Simulation summary

CsK2TlCl4 (P2/m, monoclinic) by r2SCAN+rVV10 => cell volume V 266.8 Å³, number of atoms in the cell 8
UFeSi2 (P21/m, monoclinic) by PBE => cell volume V 127.5 Å³, number of formula units Z 2
Sr3V4In (I4/mcm, tetragonal) by PBE => cell volume V 943.4 Å³, number of atoms in the cell 32
CaCO3 (R32, rhombohedral) by LDA => cell volume V (hexagonal axes) 176.7 Å³, number of formula units Z 3
Mg4Hf7N12 (C2, monoclinic) by HSE06 => cell volume V 538.2 Å³, number of formula units Z 2
Ba2YCl7 (P21/c) by r2SCAN+rVV10 => cell volume V (Z = 4) 1101 Å³, volume per atom 27.52 Å³
filled beta-cristobalite-type CsTaN2 (Fd-3m, cubic) by r2SCAN => cell volume V (32 atoms) 705.4 Å³
Ga2NP (P3m1, trigonal) by AM05 => cell volume V 62.07 Å³, number of formula units Z 1, volume per atom 15.52 Å³
SiSe2 (I-42d, tetragonal) by HSE06 => cell volume V 2529 Å³, number of atoms in the cell 48
YRh3In2 (P-3m1) by r2SCAN => cell volume V (6 atoms) 104.7 Å³
YGaTe3 (Cmc21, orthorhombic) by r2SCAN+rVV10 => cell volume V 679.7 Å³, number of formula units Z 4
Co2Ni3Al4 (Pmmm, orthorhombic) by EAM (force field) (remark: doubtful: it relaxed to a cell whose proportions differ from the given one's by over 8%) => cell volume V 143.5 Å³, number of formula units Z 1